LaNb3O6 in No. 193 was studied in HSE, where its εs equals 13.6.